Computed values

We ran LDA on La$_{2}$AlGaO$_{6}$ in #148 (remark: doubtful: it includes the strain energy of another functional's geometry) and found that its formation energy is -3.4 eV atom⁻¹.
We ran r2SCAN+rVV10 shifted to the HSE06 gap on C17H19NO3 in P21 and found that its refractive index extrapolated to infinite wavelength is 1.79, its clamped-ion dielectric permittivity ε(∞) is 3.21, its refractive index n (λ = 589 nm) is 1.87, its birefringence in the long-wavelength limit is 0.133, its birefringence at 589 nm is 0.188 and its ν$_{d}$ is 11.
When Ca$_{2}$Cu$_{3}$AgSb$_{4}$ in #115 is calculated with r2SCAN, the resistivity–mean free path product along the worst axis is 87.0 ×10⁻¹⁶ Ω m².
When RhP$_{2}$ in #58 is calculated with r2SCAN, the ε′(633 nm) is 16 and the ε″(633 nm) is 12.